- triclinic CdAl2SeS3 (P1): DFT (r2SCAN) electron band mass 0.28 m_0
- trigonal KCaAlH6 (P312): DFT (r2SCAN) electron band mass 0.57 m_0
- orthorhombic KCaPO4 (Pnma): DFT (r2SCAN) electron band mass 0.60 m_0
- TlBr3 (C2/m): r²SCAN+rVV10 electron band mass 0.62 m_0
- trigonal Pb3Mg3S2Se4 (P-3m1): HLE16 electron band mass 0.69 m_0
- monoclinic CdCrF5 (C2/c): r²SCAN+U electron band mass 1.90 m_0
- trigonal Mg5HgS4Se2 (P3m1), -1.5% biaxial strain in the (11-20) plane: LAK electron band mass 0.29 m_0
- orthorhombic Cs3TaS4 (Pnma): r²SCAN+rVV10 electron band mass 2.20 m_0
- orthorhombic Al5GaP5As (Pmm2): DFT-PBEsol electron band mass 0.32 m_0
- monoclinic BaNi3FeO8 (C2/m): r²SCAN+U electron band mass 2.20 m_0
- tetragonal RbTlCaF4 (I4mm): DFT (r2SCAN) electron band mass 0.75 m_0
- monoclinic Tl2Mg(SO4)2·6H2O (P2_1/c): DFT (r2SCAN) electron band mass 1.00 m_0
- cubic HfAuAl (F-43m): DFT-PBEsol electron band mass 0.31 m_0
- RbCuCl3 (Pbcn): r²SCAN+rVV10 electron band mass 15.00 m_0
- orthorhombic ZnAsP (I2_12_12_1): r²SCAN+SOC electron band mass 0.23 m_0
- orthorhombic FePO4 (ferric phosphate) (Pna2_1): r²SCAN+U electron band mass 42.00 m_0
- NaCaLuF6 (P3): WC electron band mass 0.52 m_0
- cubic LiHfRhPb (F-43m): LDA (VWN) (remark: doubtful) electron band mass 2.44 m_0
- trigonal CsRuIO6 (P312): DFT (r2SCAN) electron band mass 22.00 m_0
- LiHfSbS4 (Imma): DFT (r2SCAN) electron band mass 0.67 m_0
- triclinic C23H12F3NO6Te4 (P-1): rVV10 (remark: doubtful) electron band mass 4.46 m_0
- orthorhombic SrSnSe2 (Pmc2_1): r²SCAN+rVV10 electron band mass 0.22 m_0
- triclinic C15H14N2O6 (P-1): r²SCAN+rVV10 electron band mass 6.80 m_0
- tetragonal ordered Sr2Zn0.5Cd0.5Pb2OS6 (P-4): TM electron band mass 0.21 m_0
- CuCN (P6mm), -1.2% biaxial strain in the (11-20) plane: BLYP (remark: doubtful: it relaxed to a cell whose proportions differ from the given one's by over 8%) electron band mass 0.45 m_0
- monoclinic Li3Rh2NpSe6 (C2/m): DFT (r2SCAN) electron band mass 1.10 m_0
- NaAgZn2Cl6 (C2/c): r²SCAN+rVV10 electron band mass 0.40 m_0
- rhombohedral VTe2H (R3m): rVV10 electron band mass 0.71 m_0
- tetragonal Rb3Mg2I2Br5 (I4/mmm): r²SCAN+rVV10 electron band mass 0.47 m_0
- Ba2InSbO6 (Fm-3m): DFT (r2SCAN) electron band mass 0.22 m_0
- YbCl2 (P-3m1): r²SCAN+rVV10 electron band mass 0.73 m_0
- LaIn3S6 (P21/m): DFT (r2SCAN) electron band mass 0.25 m_0